According to DFT-r2SCAN, L10 FeNi has a S11 + S12 at 0 K of 4.12 1/TPa, a S13 at 0 K of -2.15 1/TPa and a S33 at 0 K of 5.65 1/TPa.